Calculated properties

CdCuAl4O8 in F-43m by WC (remark: another spin order may be lower) => magnetic moment 1.00 μB/formula unit
Ti3In2N in R3m by DFT-r2SCAN (remark: the magnetic order is undecided) => total magnetization 0.00 μB per formula unit
EuCuTeF in P4/nmm by vdW-DF2 => magnetic moment 7.0 μB/formula unit
Sc2HfN2 in R-3m by DFT-r2SCAN => total spin moment per formula unit 0.00 μB
Hf6Ge7Se7 in C2/m by r2SCAN+rVV10 => total magnetization 0.00 μB per formula unit
CrSeI in P3m1 by r2SCAN+rVV10 (remark: the magnetic order is undecided) => total spin moment 3.0 μB per formula unit
Zr4RhN2 in I4/mmm by DFT-r2SCAN => total magnetization 0.00 μB per formula unit
ZnTiNiO4 in Imma by DFT-PBEsol (remark: other calculations of this phase find no net moment) => total spin moment per formula unit 2.00 μB